Calculated properties

1. diamond-cubic carbon, He hopping between interstitial positions, q=0: HSE06 3D migration energy barrier E<sub>m</sub> 2.29 eV
2. TaW3 in Immm, (001) surface, ending in 2 W over TaW: r²SCAN work function Φ 4.82 eV
3. P6222 NbSi2(0001) on P63/mmc BN(0001): r²SCAN+rVV10 (remark: this method failed a lab check: work of separation) work of interfacial separation 0.49 J m-2
4. Li2 Mg2 O12 S3 in Pbcn, orthorhombic, V<sub>O</sub> defect, 8d: 0.18, 0.17, 0.74: r²SCAN with HSE06 band edges (remark: further charges may be stable) zero-phonon line for electron capture in charge state +1 6.12 eV, reorganization energy for electron capture by the q = +1 defect 2.07 eV, mean phonon energy of the q → q − 1 electron-capture transition with q = +1 92 meV, lower bound on the electron–phonon coupling strength (Huang–Rhys S) for electron capture at defect charge +1 22.4, classical ΔE<sub>b</sub> for nonradiative electron capture at charge +1 1.98 eV, emission peak energy for radiative electron capture in charge state +1 4.05 eV
5. Ba2PaN3 in C2/m: r²SCAN average Bader volume of Ba 24.7 Å³, average Bader volume of Pa 17.5 Å³, average Bader volume of N 16.6 Å³
6. BaGa<sub>2</sub>As<sub>2</sub> (barium gallium arsenide) in P2<sub>1</sub>/c, monoclinic, P<sub>As</sub> defect, Wyckoff site 4e at 0.29, 0.11, 0.97, growth conditions giving the lowest defect formation energy: r²SCAN+rVV10 with HSE06 band edges formation energy at the VBM for charge state +2 1.01 eV, formation energy at the VBM for charge state 0 0.04 eV, formation energy at the VBM for charge state -1 1.99 eV, formation energy at the VBM for charge state -2 3.72 eV
7. S4 Se1 Sr5 in C2/m, monoclinic, F<sub>Se</sub> defect: HSE06 (remark: further charges may be stable) transition level ε(+/0) measured from the VBM 3.24 eV, transition level ε(+/0) measured down from the CBM 0.05 eV
8. C30H30Cl10N6Pu in P-1: r²SCAN+rVV10 shortest N–H bond length 1.03 Å, shortest H–C bond length 1.08 Å, shortest C–C distance 1.37 Å, shortest H–Cl bond length 1.91 Å, shortest Pu–Cl bond length 2.58 Å